r2SCAN+rVV10 predicts that Pd2S3 in Cmcm has an exfoliation energy per unit area of 18.9 meV/Å², an exfoliation energy of 63 meV atom⁻¹, a single-layer ionization energy (IE) of 5.15 eV and an electron affinity of the monolayer of 4.62 eV.